We ran the study of adsorption in HSE06+D4 (starting from r2SCAN's structures) on Ni2Cu(0001) surface in #164 and found that its adsorption energy of C by HSE06+D4 is 3.30 eV, its adsorption energy of CH3 by HSE06+D4 is 0.45 eV and its adsorption energy of C less that of CH3 by HSE06+D4 is 2.84 eV.